Crystal, Symmetry, Case, Method, Result
Li2 O1, Fm3̄m, -0.5% [001] uniaxial strain, PBEsol+D3(BJ), "energy relative to the unstrained cell 0.120 meV/atom; uniaxial stress, positive in tension -1.017 GPa"
Cr1 S4 Ta1, P2/m, -, r²SCAN+rVV10, "electrons per atom (filled shells, Cr 3d) 4.8; band centre from the Fermi level (filled shells, Cr 3d) -2.30 eV; electrons per atom (filled shells, Ta 5d) 3.5; electrons per atom (filled shells, S 3p) 4.5; band centre from the Fermi level (filled shells, S 3p) -3.07 eV"
ZrPd2Al, P63/mmc, -, r2SCAN, density 8.041 g/cm³; mean distance to the nearest neighbour 2.648 Å; lattice constant a 4.285 Å; lattice constant c 8.600 Å; mean distance from the Zr site to its 8 nearest neighbours 2.859 Å
Br5 Mn1 Pb1 Rb1, C2/c, -, r²SCAN + SOC, magnetic anisotropy constant 0.025 MJ/m³; magnetic anisotropy energy 0.045 meV per magnetic atom